formula  symmetry  case  method  remark  result
Cr1 O6 Sb1 Sn1  P42nm, #102  neutral O monovacancy (VO), O-rich  r²SCAN+U  -  formation energy E_f 4.4 eV
VW3P8  Cm  -  r2SCAN  -  stiffness matrix element C46 -34.0 GPa
Sr1 Te6 Y5  C2/m, #12  -  r²SCAN+rVV10  -  Re εr at 633 nm wavelength -0.71; imaginary part of the dielectric constant at a wavelength of 633 nm 2.4
Ba2 In1 O5 Y1  Cmc21, #36  valence-band holes  r²SCAN with spin–orbit coupling  The holes are so heavy that they may hop rather than move in bands, which the calculation assumes  600 K Seebeck coefficient when doped to 1e+18 carriers per cubic centimeter 816 μV/K; 600 K Seebeck coefficient when doped to 1e+19 carriers per cubic centimeter 618 μV/K; 600 K Seebeck coefficient when doped to 1e+20 carriers per cubic centimeter 421 μV/K; 600 K Seebeck coefficient when doped to 1e+21 carriers per cubic centimeter 232 μV/K